{"compound": "orthorhombic CoHfSi", "space_group": "Pnma", "system": "dilute B at the Si position (B_Si)", "method": "DFT (r2SCAN)", "enthalpy of solution at saturation [eV]": 0.93, "ΔV [Å³ per solute atom]": -7.3}
{"compound": "rock-salt TiN", "space_group": "Fm-3m", "system": "dilute Si solute", "method": "DFT (r2SCAN)", "remark": "it replaces Ti", "enthalpy of solution at saturation [eV]": 2.22, "ΔV [Å³ per solute atom]": -2.8}
{"compound": "hexagonal AlTi2O", "space_group": "P63/mmc", "system": "dilute B at the O position (B_O)", "method": "DFT (r2SCAN)", "enthalpy of solution at saturation [eV]": 0.46, "ΔV [Å³ per solute atom]": 7.5}
{"compound": "orthorhombic Sn2Zr", "space_group": "Fddd", "system": "dilute Mo impurity", "method": "DFT (r2SCAN)", "remark": "it replaces Zr", "enthalpy of solution at saturation [eV]": 0.96, "ΔV [Å³ per solute atom]": -10.2}